Formula, Space group, System, Functional, Remark, Result
NaInTiF6, P312, -, PET-MAD-S 1.6 (machine-learned potential), -, formation energy from the elements -3.18 eV per atom
Mg6SnO8, Fm-3m, -, GGA-PBEsol, -, lowest optical-branch frequency at the BZ center (negative for an imaginary mode) 174.7 cm⁻¹; average electronic part of the relative permittivity 3.337; average κ_L at 300 K 10.55 W/m·K; average lattice thermal conductivity of the isotopically pure crystal at 300 K 10.81 W/m·K; zero-frequency electronic refractive index (directional average) 1.827; birefringence Δn (n_e − n_o) 0.000
Pb4GeSn3, P-43m, -, PET-OMat-S (machine-learned potential), -, VRH shear modulus G 11.38 GPa; E_Hill 30.42 GPa; elastic stiffness c11 40.69 GPa; elastic stiffness c12 26.08 GPa; elastic stiffness c44 15.32 GPa; Poisson's ratio (Hill) 0.336
tetragonal InGaSb2(100) [zincblende (110)]/tetragonal magnesium fluoride (110), -, -, r2SCAN+rVV10, -, work of separation 0.606 J/m^2; shortest film–substrate distance 2.37 Å; interface dipole barrier -0.302 eV
TiW, Cmmm, -, r²SCAN, -, dν/dP of the highest-wavenumber mode 1.7 cm-1/GPa; −∂ln ν/∂ln V for the topmost phonon mode 1.23; minimum mode Grüneisen parameter γ_min (ω ≥ 50 cm-1) 0.86; bulk modulus (K) 203 GPa
N2S3Cl2, -, "sulfur-site bromine (site 3 of 3) in a sheet, site fraction 1/15", DFT-LDA, doubtful, EA 5.38 eV
LiMg2Ga2AlTe5, Cmcm, -, r2SCAN+rVV10, -, density ρ 4.22 g/cm3; E_coh 3.20 eV per atom
ThPd2Si2, I4/mmm, -, r²SCAN, -, "a-axis plasma energy 4.4 eV; ħω_p,c 5.9 eV"
Ti2Fe3Sb, P-3m1, "double counting: fixed, bands: pbesol, kelvin: 600", PBEsol+DMFT at 600 K with a fixed double counting, -, magnetic-ion share of the DMFT DOS at the gap edge where that share is smaller (0 if gapless or if a wide band sets the gap) 0.00 %
Ni2Zn, C2/m, -, r²SCAN, -, K_0 184 GPa
Au3In2Sb, Immm, -, r²SCAN, -, closest Au–In contact distance 2.82 Å; closest Au–Sb contact distance 2.84 Å
Ni8In2Sb, C2/m, -, r²SCAN, -, Ni-3d N(E_F) per eV per Ni atom 0.91; In-5s N(E_F) per eV per In atom 0.062; In-5p N(E_F) per eV per In atom 0.28; Sb-5s N(E_F) per eV per Sb atom 0.087; Sb-5p N(E_F) per eV per Sb atom 0.33
La3O3Se, R-3, -, "Meep, on r2SCAN+rVV10 with the gap of HSE06", -, WGP ER (λ = 193 nm) 40.3 dB; wire grid polarizer transmission (193 nm) 26 %
Hf4ZrC4, I4/m, (001) surface, r²SCAN, -, surface energy σ 1.86 J/m^2
IrPdPt, P3m1, -, r²SCAN, -, number of electrons in occupied 5d states per Ir atom 7.8; E_F-referenced center of mass of the occupied Ir 5d partial DOS -3.44 eV; number of electrons in occupied 4d states per Pd atom 9.2; E_F-referenced center of mass of the occupied Pd 4d partial DOS -3.05 eV; number of electrons in occupied 5d states per Pt atom 8.9; E_F-referenced center of mass of the occupied Pt 5d partial DOS -3.72 eV
Mg2MnGaN4, Pmn21, -, r²SCAN, -, Pugh's ratio B/G 2.26; P-wave velocity V_P 7.80 km s⁻¹; shear wave velocity 4.12 km s⁻¹; mean sound velocity v_m 4.60 km s⁻¹; θ_Debye 604 K; minimum lattice thermal conductivity κ_min 1.7 W/m·K